r2SCAN meta-GGA predicts that the 119Sn Mössbauer effect in antiperovskite SnYb3O [Pm-3m, #221] has a Sn Mössbauer shift δ (w.r.t. CaSnO3 or SnO2) of 1.60 mm/s and a quadrupolar splitting for Sn of 0.00 mm/s.

r2SCAN meta-GGA predicts that IrMg3Y [P2_1/m, #11] has a 11 component of the elastic stiffness tensor in Voigt notation of 112 GPa, a 12 component of the elastic stiffness tensor in Voigt notation of 34.5 GPa, a 13 component of the elastic stiffness tensor in Voigt notation of 34.0 GPa, a 22 component of the elastic stiffness tensor in Voigt notation of 112 GPa, a 23 component of the elastic stiffness tensor in Voigt notation of 26.0 GPa and a 33 component of the elastic stiffness tensor in Voigt notation of 110 GPa.

r2SCAN+rVV10 gives C10H15N3O4 [Pc, #7] a me* at 16° from [10−1] of 1.9 m_0 and a me* at 14° from [101] of 6.7 m_0.

r2SCAN+U+rVV10 predicts that Mn5CrO12 [C2/m] (at 300 K) has a cubic anharmonic force as a percentage of the harmonic force at classical thermal displacements of 12 and a % of heat-carrying phonon scattering from 4ph processes of 5.

DFT-LDA gives C15 ZrCo2 [Fd-3m] (+1% biaxial strain in the (001) plane) a density of states within about 0.2 eV of the Fermi energy of 1.284 states/eV per atom.

HSE06 + spin-orbit coupling gives p-type carriers in V2Ba3S8 [R-3m, #166] a Seebeck coefficient S at T = 900 K and doping concentration 1e+18 cm⁻³ of 701 μV/K, a Seebeck coefficient S at T = 900 K and doping concentration 1e+19 cm⁻³ of 503 μV/K, a Seebeck coefficient S at T = 900 K and doping concentration 1e+20 cm⁻³ of 311 μV/K and a Seebeck coefficient S at T = 900 K and doping concentration 1e+21 cm⁻³ of 151 μV/K.

r2SCAN meta-GGA gives ScY3O6 [Ia-3, #206] a K0 of 153 GPa.

LC-ωPBE predicts that NbLaBa2O6 [C2/m, #12] (-2% [100] uniaxial strain) has a lowest ω_opt(Γ) (< 0 if imaginary) of 62.98 1/cm.